First-principles data

We ran r2SCAN+rVV10 on SrLa3Se4 in Cmmm and found that its wavelength (dip in reflectance) is 440 nm and its reflectance (dip in reflectance) is 7 %.